Calculated properties

ScCu2Zn5 (Immm) by DFT (r2SCAN) => absorption of a small sphere in water (400 to 700 nm) 15 μm²/μm³, absorption of a small sphere in water (700 to 1350 nm) 4.2 μm²/μm³